Computed values

Crystal, Method, Result
Pm-3m HfRu(100) on Fm-3m SrO(100), r2SCAN+rVV10, closest atomic contact across the interface 2.35 Å; interface dipole (ID) 2.38 eV
I4_1md NbP(001) on Pnma SrIn2O4(001), r2SCAN+rVV10, closest atomic contact across the interface 2.09 Å; interface dipole (ID) 1.10 eV
Fm-3m TbTe(100) on Fm-3m HfO2(111), r2SCAN+rVV10, closest atomic contact across the interface 2.34 Å; interface dipole (ID) 0.61 eV
P6_3/mmc AlTi4N3(0001) on Pa-3 PdSb2(111), r2SCAN+rVV10, closest atomic contact across the interface 2.65 Å